First-principles data

Compound	Symmetry	Method	Remark	Magnetic moment per formula unit [μB]
monoclinic V₂NbHfO₈	No. 10	LDA	another spin order may be lower	2.93
orthorhombic Al₅Mn₂	No. 63	r²SCAN	the magnetic order is undecided	0.37
Fe2ScSbS5	P1	r2SCAN+rVV10	-	0.00
tetragonal Mo₄BaAs₃	No. 123	r²SCAN	-	0.00
rhombohedral Pu₃PaRb₄S₈	No. 166	r2SCAN+rVV10	-	17.00
trigonal WSc₇N₉	No. 149	r²SCAN	-	0.00
triclinic CuNa₁₁Si₁₂O₁₂N₁₂	No. 1	r2SCAN+rVV10	-	0.00
orthorhombic Co₂Nb₃Si₃	No. 63	GGA-PBE	-	0.00
tetragonal Ag₃Br	No. 139	rev-vdW-DF2	-	0.00
rhombohedral NiGaInScO₆	No. 146	r2SCAN+rVV10	another spin order may be lower	1.0
hexagonal Cd₂Pr	No. 191	r²SCAN	doubtful: it relaxed to a cell whose proportions differ from the given one's by over 8%; other calculations of this phase find no net moment	2.78
tetragonal Bi₈Sn₂CuRh₉Zr₁₀	No. 81	r²SCAN	-	0.00
trigonal Al₂Cu₃ScLi₃	No. 156	GGA-PBE	-	0.00
double perovskite TaInSr₂O₆	-	r2SCAN+rVV10	-	0.00
tetragonal Ir₅CoMg₂B₂	No. 127	r²SCAN	-	0.00
hexagonal GaNbTi	No. 194	r²SCAN	-	0.00
In2GeS	I-42d	r2SCAN+rVV10	-	0.00
orthorhombic InCu₃Pb₂O₇	No. 47	r²SCAN	-	0.00
orthorhombic tin nitride (Sn₃N₄)	No. 65	r2SCAN+rVV10	-	0.00
monoclinic AlRhO₄H₂	No. 6	r2SCAN+rVV10	-	0.00
rhombohedral ZnCd₄Te₅	No. 160	HSE06	-	0.00
monoclinic Al₂Ge₂O₇	No. 15	r²SCAN	-	0.00
RbFe(O2)(S2O6)	P2/m	HSE06	-	5.00
cubic Ir₃Ni	No. 221	r²SCAN	-	2.39